Calculated properties

crystal, symmetry, functional, remark, heat of formation [eV/atom]
Mg2IrIn3, P63/mmc, r²SCAN, -, -0.10
Hf2V6SiGe3, C2, r²SCAN, doubtful: it includes the strain energy of another functional's geometry, -0.32
Nb6AlGa, Pm-3, optB86b-vdW, doubtful: it includes the strain energy of another functional's geometry, -0.19
TaMo2, P4/mmm, rMS-RPBEl, -, -0.16
chalcopyrite silver aluminum disulfide, I-42d, revPBE, -, -0.73
Rb2Bi6O3S6Cl2, P-1, r²SCAN+rVV10, -, -1.05
C14H17N3O2, C2, r²SCAN+rVV10, -, -0.11
La4ZrN5, I4/m, r²SCAN, -, -1.58
Ca2Mn2Si2C, C2/m, r²SCAN, -, -0.38
CsAgPtBr6, P312, r²SCAN+rVV10, -, -0.72
VCu2Zn, P4/mmm, r²SCAN, -, -0.03
Hf3ZrN4, Pmmm, HSE06, -, -1.79